compound, symmetry, functional, result
Ti6As2O, "C2/m, No. 12", r2SCAN, mean Bader charge (Ti) 0.90 e; mean Bader charge (As) -1.95 e; mean Bader charge (O) -1.49 e
BaLaAlO4, P212121, r2SCAN, mean Bader charge (Ba) 1.55 e; mean Bader charge (La) 2.17 e; mean Bader charge (Al) 2.53 e; mean Bader charge (O) -1.56 e
DyAgGe, "P-62m, No. 189", r2SCAN, mean Bader charge (Dy) 1.57 e; mean Bader charge (Ag) -0.44 e; mean Bader charge (Ge) -1.13 e
ZrRhAu, "I4mm, No. 107", r2SCAN, mean Bader charge (Zr) 1.75 e; mean Bader charge (Rh) -0.84 e; mean Bader charge (Au) -0.91 e
Sr2LaCu3O7, "Pmmm, No. 47", r2SCAN, mean Bader charge (Sr) 1.62 e; mean Bader charge (La) 2.10 e; mean Bader charge (Cu) 1.12 e; mean Bader charge (O) -1.24 e
PdPuCl6, "C2/m, No. 12", r²SCAN+rVV10, mean Bader charge (Pd) 0.76 e; mean Bader charge (Pu) 2.20 e; mean Bader charge (Cl) -0.49 e
Ni21Si2B6, "Fm-3m, No. 225", r2SCAN, mean Bader charge (Ni) 0.02 e; mean Bader charge (Si) 0.66 e; mean Bader charge (B) -0.29 e
Cs6Mn3Cl14, P3, r²SCAN+U+rVV10, mean Bader charge (Cs) 0.88 e; mean Bader charge (Mn) 1.49 e; mean Bader charge (Cl) -0.69 e
OsICl6, "C2/m, No. 12", r²SCAN+rVV10, mean Bader charge (Os) 1.67 e; mean Bader charge (I) 0.47 e; mean Bader charge (Cl) -0.36 e
CaAu2Ga, "Pnma, No. 62", r2SCAN, mean Bader charge (Ca) 1.44 e; mean Bader charge (Au) -0.91 e; mean Bader charge (Ga) 0.37 e
In2S3, I41/amd, r2SCAN, mean Bader charge (In) 1.43 e; mean Bader charge (S) -0.96 e
Ca4SeS3, "P2/c, No. 13", r2SCAN, mean Bader charge (Ca) 1.52 e; mean Bader charge (Se) -1.48 e; mean Bader charge (S) -1.53 e
YMnGa4, "Cmcm, No. 63", r2SCAN, mean Bader charge (Y) 1.61 e; mean Bader charge (Mn) 0.21 e; mean Bader charge (Ga) -0.45 e
LuScS2Br2, "Pmm2, No. 25", r²SCAN+rVV10, mean Bader charge (Lu) 2.00 e; mean Bader charge (Sc) 1.91 e; mean Bader charge (S) -1.29 e; mean Bader charge (Br) -0.67 e
Ca2AlGeAs, "P21/m, No. 11", r2SCAN, mean Bader charge (Ca) 1.41 e; mean Bader charge (Al) 1.62 e; mean Bader charge (Ge) -2.39 e; mean Bader charge (As) -2.06 e
Co4RhIr3, "C2/m, No. 12", r2SCAN, mean Bader charge (Co) 0.31 e; mean Bader charge (Rh) 0.02 e; mean Bader charge (Ir) -0.41 e
Mn3Am2Sb4S12, "C2/m, No. 12", r2SCAN, mean Bader charge (Mn) 1.30 e; mean Bader charge (Am) 1.67 e; mean Bader charge (Sb) 1.29 e; mean Bader charge (S) -1.03 e
BaLa4Ag5, "P4/mmm, No. 123", r2SCAN, mean Bader charge (Ba) 1.10 e; mean Bader charge (La) 1.33 e; mean Bader charge (Ag) -1.29 e
Ba3Ru2O7, "Cmmm, No. 65", r²SCAN+rVV10, mean Bader charge (Ba) 1.55 e; mean Bader charge (Ru) 1.80 e; mean Bader charge (O) -1.18 e
Cu2Cr3SbS8, R-3m, r2SCAN, mean Bader charge (Cu) 0.60 e; mean Bader charge (Cr) 1.41 e; mean Bader charge (Sb) 1.67 e; mean Bader charge (S) -0.89 e
tungsten trioxide, "Pm-3m, No. 221", r2SCAN, mean Bader charge (W) 3.26 e; mean Bader charge (O) -1.09 e
Cu3CrF8, "C2, No. 5", r²SCAN+U, mean Bader charge (Cu) 1.24 e; mean Bader charge (Cr) 2.04 e; mean Bader charge (F) -0.72 e
Mn5Fe3, Cmmm, r2SCAN, mean Bader charge (Mn) 0.15 e; mean Bader charge (Fe) -0.25 e
Li4Cr3Sn5O16, "Cm, No. 8", r²SCAN+U, mean Bader charge (Li) 0.90 e; mean Bader charge (Cr) 1.82 e; mean Bader charge (Sn) 2.46 e; mean Bader charge (O) -1.33 e